DFT results

MgCdS2 (space group P1) | r2SCAN shifted to the HSE06 gap | threshold energy for direct absorption of 1 per micrometer: 3.06 eV | calculated absorption threshold measured from the band-gap energy: 0.10 eV | threshold energy for direct absorption of 10 per micrometer: 4.06 eV | direct-transition absorption coefficient α(589 nm): 0.00 per μm | theoretical maximum power conversion efficiency of a 0.5 μm thick solar cell from direct absorption: 4.0 %
Ru2Co3Cu5 (space group P-6m2) | DFT-HSE06 | D(E) averaged from about 0.4 eV below to about 0.4 eV above E_F: 0.447 states/eV per atom | spin polarization around the Fermi energy: -24.95 % | largest atomic spin magnetic moment: 2.135 Bohr magnetons
FeSn2(BO3)2 (space group C2/m) | r2SCAN+U+rVV10 | pressure coefficient of the highest-frequency mode: 4.9 cm-1/GPa | Grueneisen coefficient of the highest-lying vibrational mode: 0.13 | lowest Grüneisen parameter among modes from 50 cm-1 upward: -0.3 | bulk modulus of elasticity: 33 GPa
Ta2BeCo3 (space group R-3m) | DFT-HSE06 | E_f: 0.09 eV per atom
LiScIrAs (space group F-43m) | DFT-PBEsol | lowest zone-centre optic mode frequency (negative when imaginary): 137.5 cm⁻¹
BeSnAsP (space group I212121), C on As's site, in the growth that favours it most | r2SCAN with HSE06 band edges | formation energy at the VBM for charge state 0: 2.78 eV | formation energy at the VBM for charge state -1: 2.81 eV
Mg2InNbN4 (space group Pmn2_1) | DFT-r2SCAN | incompressibility: 136 GPa
Sr2LaMoO6 (space group P2_1/c) | r2SCAN+U | incompressibility: 129 GPa